With r2SCAN, we obtain for β-MoB (Cmcm) an optical reflectivity R at 450 nm of 52 %, an optical reflectivity R at 550 nm of 56 %, an optical reflectivity R at 633 nm of 63 % and an optical reflectivity R at 650 nm of 65 %.
Calculations on ZrIrP (F-43m, No. 216) with r2SCAN (remark: without LO-TO splitting) yield a top zone-centre optical mode of 254 cm⁻¹.
Calculations on Li2PbNiO4 (Imma) with r²SCAN+U yield a Néel temperature TN of 17 K, a T_MFA of 28 K, an asymptotic Curie temperature of 5.3 K, a magnon energy bandwidth of 14 meV, a maximum magnon velocity v_max of 1.9 km/s and a minimum spin-wave velocity of 1.1 km/s.
With r²SCAN+rVV10, we obtain for a Sr(001) coating on fluorite-type CaF₂(110) an interface spacing of 2.13 Å.
With HSE06, we obtain for MoGeO₂ (C2/m, No. 12) (-3% (010) biaxial strain, out-of-plane dimension fixed) an electronic DOS in a window of about ±0.2 eV centered on the Fermi energy of 0.245 states/eV per atom, a Fermi-surface average of vF of 7.512 10⁵ m/s, an E_strain of 26.51 meV/atom and a mean biaxial stress (tension positive) of -13.36 GPa.
With HSE06, we obtain for Al on Mg's site in MgHg2S3 (Cmc21) a (+1/0) defect level above the top of the valence band of 1.74 eV and a donor ionization energy (+1/0) of 0.01 eV.
With r2SCAN, we obtain for Pd₆AuZn₅ (Immm, No. 71) an E_f of -0.54 eV per atom.
With SevenNet-0 (machine-learned potential), we obtain for Tl₂BiOF₅ (I4mm, No. 107) (in the Cs₂BiOF₅ lattice) a lowest Γ-point phonon frequency excluding acoustic modes (imaginary reported as negative) of -68.66 cm⁻¹.
With r2SCAN, we obtain for PdAg₄Au₂ (Cmmm, No. 65) a calculated band gap including spin-orbit coupling of 0.00 eV.
With rev-vdW-DF2, we obtain for rhombohedral graphite (C) (ε_biax = -1.6% in the (0001) plane) (remark: without LO-TO splitting) a top zone-centre optical mode of 1653 cm⁻¹. Experiment gives unstrained C (diamond, Fd-3m) a highest zone-centre phonon of 1332 cm⁻¹ (single crystal, Raman).
Calculations on WAlO₄ (C2/m, No. 12) (+1% (010) biaxial strain, out-of-plane dimension fixed) with PBEsol yield an E_strain of 3.565 meV/atom and a mean biaxial stress (tension positive) of 5.637 GPa.
With r2SCAN, we obtain for Sr(SCN)₂ (C2/c, No. 15) a volumetric mass density of 2.52 g/cm^3, an energy relative to the most stable decomposition products of 144 meV/atom and a cohesive energy per atom of 5.21 eV per atom.